CdGaPS (space group R3m) by HSE06 → computed band gap 2.20 eV